Simulation summary

[r2SCAN] Dy2B4C in Immm: unscreened Drude ħω_p = 4.45 eV, smallest principal Drude plasma energy ħω_p = 3.73 eV, ħω of the lowest plasmon = 18.58 eV, −ε′/ε″ (633 nm) = 0.17, solar absorptance of an opaque sample = 49 %, T_vis of a 10 nm film = 42 %
[r2SCAN] Zn₅Al in Amm2: unscreened Drude ħω_p = 8.29 eV, smallest principal Drude plasma energy ħω_p = 6.89 eV, ħω of the lowest plasmon = 12.87 eV, −ε′/ε″ (633 nm) = 0.73, solar absorptance of an opaque sample = 20 %, T_vis of a 10 nm film = 6 %
[r2SCAN+U] double perovskite Y₂CoMnO₆: V/N = 11.0 Å³/atom
[r2SCAN] CoU₂S₅ in C2/c: NN Co–S separation = 2.34 Å, NN U–S separation = 2.67 Å